Computed values

With r²SCAN, we obtain for Ti5N4 (I4/m) a unit-cell volume (Z = 2) of 188.8 Å³ and a volume per atom of 10.49 Å³. Calculations on ZnNiSb2 (P-3m1, #164) with GGA-PBEsol yield a unit-cell volume of 76.92 Å³, a number of atoms in the cell of 4 and a volume per atom of 19.23 Å³.